Calculated properties

ordered BaZn$_3$Ga$_{0.5}$Al$_{0.5}$ [C2/m, monoclinic]; r²SCAN; cell volume per atom 23 Å^3/atom